First-principles data

r2SCAN+rVV10 predicts that cubic InSb (110) deposited on orthorhombic Sb2Se3 (100) has a work of separation of 0.24 J/m², a shortest distance across of 2.65 Å and an interface dipole of -0.09 eV.